DFT results

According to r2SCAN, RhLaBN [P4/nmm, no. 129] has a bulk modulus B_0 of 174 GPa. According to r2SCAN, PtNdSb [P6_3mc, no. 186] has a bulk modulus B_0 of 96 GPa. According to r2SCAN, Ni4V4NbP4 [I4/m, no. 87] has a bulk modulus B_0 of 211 GPa. At the r2SCAN level, c-Zr3N4 [I-43d, no. 220] shows a bulk modulus B_0 of 194 GPa. Experiment gives Zr3N4 (I-43d) a bulk modulus of 224 GPa (cubic). According to MACE-MPA-0+D3(BJ) (machine-learned potential), Cu2MgI4 [I-42m, no. 121] has a bulk modulus B_0 of 22 GPa. According to r2SCAN+D4, Ag3SbTe3 [Pnma, no. 62] has a bulk modulus B_0 of 16 GPa. According to r2SCAN, BeNaAsO4 [I-4, no. 82] has a bulk modulus B_0 of 65 GPa. According to r2SCAN, MgCu4Sn [F-43m] has a bulk modulus B_0 of 116 GPa.